DFT results

1. Ba2YO4 (I4/mmm): HSEsol unit cell volume (14 atoms) 248.5 Å³
2. Sn2P2S6 (Pc): r²SCAN+rVV10 conventional cell volume (20 atoms) 467.0 Å³
3. Zn2SnAs3 (zinc tin arsenide) (Cc): PET-MAD-S 1.6 (machine-learned potential) unit cell volume (Z = 4) 578.2 Å³
4. MoMnN (F222): DFT (PBE) cell volume V (Z = 8) 266.7 Å³
5. Ba-Cu compound BaCu (Pnma): r2SCAN meta-GGA volume of the unit cell (Z = 4) 281.8 Å³
6. Sr2NH (P-3m1): r2SCAN meta-GGA volume of the unit cell (Z = 1) 79.01 Å³
7. BaZrO3 (barium zirconium oxide) (I4/mcm): r²SCAN+SOC unit-cell volume (Z = 4) 297.3 Å³, volume per atom 14.87 Å³
8. Ag-Au-In compound Ag3Au12In (P-6m2): r2SCAN meta-GGA unit cell volume (16 atoms) 282.9 Å³
9. CoPtW2P4 (cobalt platinum tungsten phosphide) (P-3m1): HSE06 hybrid DFT unit cell volume 110.8 Å³, number of atoms in the cell 8
10. LiNbO3 (lithium niobium oxide) (C2/m): DFT (PBEsol) unit cell volume (Z = 4) 238.9 Å³
11. ZrPdAl (Imma): HSE06 hybrid DFT unit cell volume (12 atoms) 203.8 Å³
12. SmOCl (P4/nmm): r2SCAN meta-GGA unit-cell volume (Z = 2) 107.1 Å³
13. zircon-type ScVO4 (I41/amd): r²SCAN+U unit-cell volume 281.5 Å³, number of atoms in the cell 24, volume per atom 11.73 Å³
14. Y-Co-Ga compound YCo2Ga (Pmma): r2SCAN meta-GGA unit cell volume 131.9 Å³, number of atoms in the cell 8
15. Zr-Co-Zn-In compound ZrCoZnIn (F-43m): r²SCAN-L unit-cell volume (16 atoms) 261.4 Å³
16. In4As2PSb (I-4): PBE+D3(BJ) unit-cell volume 473.1 Å³, number of atoms in the cell 16
17. SnZrO3 (tin zirconium oxide) (Pm-3m): SCAN cell volume (Z = 1) 71.04 Å³, volume per atom 14.21 Å³
18. double perovskite Ba2LuRuO6: DFT (PBEsol) unit cell volume (40 atoms) 558.0 Å³, volume per atom 13.95 Å³
19. Rb3AuBr2 (rubidium gold bromide) (Immm): HSE06 hybrid DFT cell volume V (12 atoms) 521.8 Å³, volume per atom 43.49 Å³
20. Hg2Mg3STe4 (Cm): DFT (PBEsol) cell volume V 635.7 Å³, number of formula units Z 2
21. Ti4InGeN2 (P-6m2): DFT (PBEsol) conventional cell volume 105.9 Å³, number of formula units Z 1
22. Pb3CdSnS5 (lead cadmium tin sulfide) (R3m): MACE-MPA-0 (machine-learned potential) conventional cell volume (hexagonal axes, 30 atoms) 758.8 Å³
23. RbRhAs (P4/nmm): r²SCAN+rVV10 cell volume V (6 atoms) 180.3 Å³, volume per atom 30.05 Å³
24. CuAu-ordered InAlAs2: r²SCAN+rVV10 cell volume V 100.9 Å³, number of formula units Z 1